[WC] Ti3Cu (Pm-3n, cubic): cell volume (8 atoms) = 120.3 Å³
[r²SCAN+rVV10] CuGaSnSe4 (I-4, tetragonal): cell volume = 343.7 Å³, number of formula units Z = 2, volume per atom = 24.55 Å³